| Formula | Space group | Method | Bulk elastic modulus [GPa] |
|---|---|---|---|
| monoclinic Zn3Si2O7 | P21 | r2SCAN | 77 |